crystal, space group, case, theory, remark, result
RbMoO3(IO3), Pna2_1, substitutional praseodymium impurity at the rubidium site (PrRb), r²SCAN with HSE06 band edges, further charges may be stable; 4f levels left out, double donor level (+2/+1) above Ev 2.85 eV; double donor level (+2/+1) below Ec 0.90 eV
Mg6CuGa2, P-62m, -, PET-OMat-S (machine-learned potential), -, minimum optical phonon frequency ω_min at the Γ point (imaginary modes negative) 69.41 cm-1
hexagonal WSe2(0001)/cubic CsAu(110), -, -, r²SCAN+rVV10 with HSE06 band edges, -, valence band discontinuity ΔEv (positive if higher in WSe2) -0.95 eV; conduction band discontinuity ΔEc (positive if higher in WSe2) -0.60 eV
KHg2, Imma, -, r²SCAN, -, imaginary dielectric function ε2 (interband only) at 3 eV 13; imaginary dielectric function ε2 (interband only) at 5 eV 2.8
Co2CrSi Heusler alloy, -, (331) surface, r²SCAN, -, work function 4.22 eV
TaPtGa, P6_3/mmc, -, r²SCAN, -, elastic shear modulus 69 GPa; Young's modulus E 188 GPa
AgCuS6, C2/m, -, r²SCAN+D4, -, density of electronic states g(E) within roughly 0.2 eV on either side of the Fermi level 0.328 states/eV per atom
triclinic CuWO4, -, "(110) surface, 3.4 Å thin film", HSE06, not the ground state, surface formation energy 0.31 J m⁻²
Mg7Au2Ga, P3m1, -, r²SCAN, -, Re(ε) at 633 nm -3.3; dielectric loss factor ε″ at 633 nm wavelength 27
FePdPt6, P4/mmm, -, r²SCAN, -, minimum Fe–Pt interatomic distance 2.72 Å; Pt–Pt nearest-neighbor distance 2.72 Å; minimum Pd–Pt interatomic distance 2.77 Å
C14H6CaCuN2O8, P21/c, -, r²SCAN+rVV10, -, mean Bader charge on calcium atoms 1.68 e; mean Bader charge on copper atoms 1.17 e; mean Bader charge on carbon atoms 0.66 e; mean Bader charge on oxygen atoms -1.27 e; mean Bader charge on nitrogen atoms -1.33 e; mean Bader charge on hydrogen atoms 0.12 e
layered perovskite K2MgF4, -, 300 K, r²SCAN, -, third-order anharmonic force in classically sampled thermal configurations as a percent of the harmonic force 20; percent of heat-carrying phonon scattering due to four-phonon processes 17; percentage of lattice thermal conductivity from wave-like tunnelling 9